- monoclinic CuBTeS [Cc, #9]: HSE κL along the highest-κL direction (BTE, HSE06, 300 K) 7.50 W/mK
- tetragonal Ti2Co2SnTe [P-4m2, #115], temperature: 300: HSE κL along the highest-κL direction (BTE, HSE06, 300 K) 21.44 W/mK, average lattice thermal conductivity without isotope scattering at 300 K from the Boltzmann transport equation using HSE06 21.81 W/mK, fraction of the scattering of heat-carrying phonons arising from four-phonon (4ph) processes in an HSE06 Boltzmann transport calculation at 300 K 3.5 %, MFP below which phonons contribute 50% of κ_lat at 300 K (HSE06, BTE) 83.1 nm, κL along a at 300 K (HSE06, BTE) 21.44 W/mK, lattice thermal conductivity κb at 300 K from HSE06 BTE calculations 21.44 W/mK